DFT results

1. bismuth sesquioxide (Bi2O3) in P1: r2SCAN meta-GGA shear modulus 32 GPa, Young's modulus 76 GPa; vs expt.: Bi2O3 (β (tetragonal)): Young's modulus 90 GPa (490 nm film on fused quartz, (021) oriented, nanoindentation)
2. TaGaPtO6 in P42nm: r2SCAN meta-GGA gap slope with pressure 11.5 meV/GPa, calculated gap slope with log volume -2.78 eV, calculated least direct gap slope with log volume -2.37 eV, hydrostatic bulk modulus 241 GPa
3. Pb2S in P-3m1: r2SCAN+rVV10 formation energy -0.2 eV per atom
4. magnesium molybdate (MgMoO4) in C2/c, hole transport: HSE06 + SOC Seebeck coefficient at 900 K (doping 1e+18 per cm³) 747 μV/K, Seebeck coefficient at 900 K (doping 1e+19 per cm³) 549 μV/K, Seebeck coefficient at 900 K (doping 1e+20 per cm³) 352 μV/K, Seebeck coefficient at 900 K (doping 1e+21 per cm³) 171 μV/K
5. ScCd2CsBr8 in C2/m: r2SCAN+rVV10 hole mass (at 13° from [101]) 0.96 m_e, hole mass (at 21° from [10−1]) 4.5 m_e, hole mass (along b) 10 m_e
6. Sr6CaZr(BO3)6 in R-3, at 300 K: r2SCAN meta-GGA lattice thermal conductivity 1.3 W/(m K), isotopically pure lattice thermal conductivity 1.3 W/(m K), lattice thermal conductivity in 100 nm grains 1.2 W/(m K), lattice thermal diffusivity 0.59 mm²/s, isochoric heat capacity 2.23 MJ/(m³ K), heat capacity weighted anharmonic linewidth percent of frequency 4.1
7. Sn2Ga2Ag7Mg in Cmmm: r2SCAN meta-GGA field gradient Vzz (Mg) 0.14 ×10²¹ V/m², field gradient's asymmetry (Mg) 0.26, quadrupole coupling size (Mg) 0.677 MHz, highest NQR line (Mg) 0.200 MHz, field gradient Vzz (Ga) 0.42 ×10²¹ V/m², field gradient's asymmetry (Ga) 0.19
8. Ba8As5Cl in I-4: r2SCAN+rVV10 shifted to the HSE06 gap refractive index at long wavelengths 2.83, electronic permittivity 8.00, refractive index at 589 nm 3.67, birefringence at long wavelengths 0.086, birefringence at 589 nm 0.021, onset of direct absorption at 1 per μm 1.69 eV
9. BaCaCoN2 in C2/m: r2SCAN meta-GGA elastic constant (C44) 20.8 GPa, elastic constant (C55) 21.3 GPa, elastic constant (C66) 22.2 GPa, elastic constant (C15) -3.5 GPa, elastic constant (C25) -3.3 GPa, elastic constant (C35) 2.1 GPa
10. zincblende magnesium selenide, -1.6% biaxial strain in the (001) plane: HSE06 hybrid DFT calculated band gap 3.7 eV; vs expt.: unstrained MgSe (zinc blende, F-43m): band gap 4.05 eV (300 K)
11. SnAu2Mg (110) surface in Fm-3m, 4.8 Å film: MVS work function 4.1 eV
12. Sn2AlMgBa in I-4m2: PET-MAD-S 1.6 (machine-learned potential) lowest optical phonon at the zone centre (negative if imaginary) 48.23 cm⁻¹
13. Zn2Ag3La (10-10) surface in P63/mmc, 11.8 Å film: optPBE-vdW (remark: doubtful: it includes the strain energy of another functional's geometry) surface energy 1.0 J/m²
14. Sr2Bi2O2Te3 in C2/m, (20-1) surface: r2SCAN+rVV10 surface semilocal electron affinity 3.73 eV, surface semilocal ionisation energy 4.62 eV
15. Ba5Gd8Co4O21 in I4/m: r2SCAN+U distance to the next valence band of its spin 0.00 eV
16. AgCaF3 (010) surface in Pnma, terminated by half a layer of AgF over F: r2SCAN meta-GGA outer atoms move out from slab middle (Ag) -0.28 Å, outer atoms move out from slab middle (F) -0.02 Å
17. Fe3MnN4 in I-42m: r2SCAN meta-GGA density 5.32 g/cm³, cohesive energy 4.76 eV/atom, states at Fermi level 0.327 per eV per atom
18. ordered AgSn0.5Ge0.5S2 in Pmn21, H_i center, in the growth that favours it most: r2SCAN with HSE06 band edges (remark: further charges may be stable) formation energy with Fermi level in mid gap 1.50 eV
19. alpha-MnSe in Fm-3m, (210) surface, ending in MnSe over MnSe: r2SCAN meta-GGA moment within spheres of topmost atoms (Mn) 4.26 μB
20. ZnCuYGe2 in I-4m2: r2SCAN meta-GGA states at the Fermi level per eV per atom of its element (Y 4d) 1.00, states at the Fermi level per eV per atom of its element (Cu 3d) 0.15, states at the Fermi level per eV per atom of its element (Zn 3d) 0.019, states at the Fermi level per eV per atom of its element (Ge 4s) 0.14, states at the Fermi level per eV per atom of its element (Ge 4p) 0.31
21. CoMnSi2 in P4/mmm: r2SCAN meta-GGA magnetic moment 0.0 μB per atom
22. Ni5Mn2Sb in I4/mmm: HSE06 hybrid DFT (remark: doubtful: the run may have ended in a false, metastable or unconverged electronic or spin state) magnetic moment 0.1 μB per atom
23. Ga2NiGd (021) surface in Cmcm: r2SCAN meta-GGA surface energy 1.3 J/m²
24. NiNa5O2S in P4/mmm: r2SCAN + SOC orbital moments (spins along b, Ni) 0.046 μB, orbital moments (spins along a, Ni) 0.058 μB
25. PdCaO3 in P6322: r2SCAN meta-GGA lowest optical phonon at the zone centre (negative if imaginary) 106.7 cm⁻¹, mean electronic relative permittivity 5.126, long-wavelength refractive index (mean over directions) 2.264, birefringence (extraordinary less ordinary index) 0.730
26. ordered SrPt3Ge0.5Si0.5 in C2/m: r2SCAN meta-GGA permittivity at 633 nm (ε1) -0.33, permittivity at 633 nm (ε2) 21
27. KZr2Se6 in Immm: r2SCAN+rVV10 colour CIELAB (L*) 66, colour CIELAB (a*) 1, colour CIELAB (b*) 13, colour CIELAB (C*) 13
28. MnCs2S2 in Ibam: r2SCAN+rVV10 electron density of states mass 0.82 m_e, effective density of conduction states at 300 K 1.9e+19 per cm³, distance to the next conduction band of its spin 0.31 eV, hole mass 6.8 m_e, hole density of states mass 8.1 m_e, effective density of valence states at 300 K 5.8e+20 per cm³
29. AuMg2Sr in Cmcm: r2SCAN meta-GGA nearest neighbours (Mg–Au) 2.83 Å, nearest neighbours (Sr–Au) 3.21 Å
30. HfVAl2 in P4/mmm: r2SCAN meta-GGA unscreened plasma energy of free electrons 3.55 eV, least unscreened plasma energy over polarisations 3.32 eV, lowest plasmon 16.34 eV, sunlight absorbed by an opaque piece 42 %, daylight through a 10 nm film 23 %, width of hyperbolic range 0.00 eV
31. BiY5Sb4 in R-3m: HSE06 hybrid DFT calculated band gap 0.0 eV
32. Hf3GeN in Cmcm: linear response in r2SCAN electron-phonon coupling λ 0.41